Calculations on MoPt (Pmma) (-1.5% biaxial strain in the (001) plane) with r2SCAN+rVV10 yield a density of states within about 0.2 eV of the Fermi level of 0.598 states/eV per atom and a mean Fermi velocity of 4.318 10⁵ m/s.